* Sc6Sb5Se in C2/m: r2SCAN mean Bader effective charge Q_B of Sc 1.59 e, mean Bader effective charge Q_B of Sb -1.62 e, mean Bader effective charge Q_B of Se -1.45 e
* Pd5Pt7 in C2/m: r2SCAN net magnetic moment μ 0.40 μB/atom
* CuPtPS2 in Cmc2_1: r2SCAN mean on-site interatomic force constant (IFC) for Cu 88 N/m, mean on-site interatomic force constant (IFC) for Pt 305 N/m, mean on-site interatomic force constant (IFC) for P 263 N/m, mean on-site interatomic force constant (IFC) for S 184 N/m
* Tl2Ag5F12 in P-1: r2SCAN principal EFG component V_zz at the Tl site -8.70 ×10²¹ V/m², EFG asymmetry (Tl) 0.61
* rutile GeO2 in P42/mnm, neutral O vacancy, O-rich: r2SCAN defect formation energy (no ionic relaxation) 5.28 eV, ΔM_tot 0.0 μ_B
* La3BiO6 in R-3, electrons: r²SCAN + spin-orbit coupling (remark: The electrons are so heavy that they may hop rather than move in bands, which the calculation assumes) maximum power factor per unit relaxation time (PF/τ) at 300 K 3.6 ×10¹⁰ W/(m K² s), maximum power factor per unit relaxation time (PF/τ) at 600 K 2.5 ×10¹⁰ W/(m K² s), maximum power factor per unit relaxation time (PF/τ) at 900 K 1.9 ×10¹⁰ W/(m K² s)
* NH4FeBP2O8(OH) in P2_1/c: r²SCAN+U elastic tensor component C46 19.4 GPa
* a-Ge36As16Te31Se17: r²SCAN+rVV10 (remark: a learned potential made the glass) density d 5.07 g cm⁻³
* CdZn3Sb8 in C2, temperature: 900, bands: hse06, carriers: electrons, doping: 19: strained cells' stresses (r²SCAN) longitudinal (P-wave) modulus fed into AMSET 72 GPa
* Au5As3 in Amm2: r2SCAN DOS at the Fermi level 0.27 per eV per atom
* K2PdBr5 in I4mm: r²SCAN+rVV10 shortest Pd–Br bond length 2.47 Å, shortest K–Br bond length 3.48 Å
* SrBiO3 in C2/c, electrons: r²SCAN + spin-orbit coupling (remark: The undoped crystal's own electrons and holes change the coefficient by 10 μV/K or more up to 10¹⁸ per cm³ at 900 K, and the second set's often at heavier doping and lower temperature too. Those values hang on the gap, and on giving electrons and holes the same relaxation time. r2SCAN usually makes a gap too narrow. HSE06 gives these bands a gap of 1.29 eV) S at carrier concentration 1e+18 cm⁻³ and T = 600 K -543 uV/K, S at carrier concentration 1e+19 cm⁻³ and T = 600 K -348 uV/K, S at carrier concentration 1e+20 cm⁻³ and T = 600 K -166 uV/K, S at carrier concentration 1e+21 cm⁻³ and T = 600 K -60 uV/K